First-principles data

Crystal & Space group & Theory & Remark & Pockels tensor component r$_{41}$ [pm/V] & Pockels tensor component r$_{22}$ [pm/V] \\
\hline
monoclinic YSiF$_7$ & P2$_1$, monoclinic & DFT-r2SCAN & signs depend on the cell's orientation & -0.07 & -0.07 \\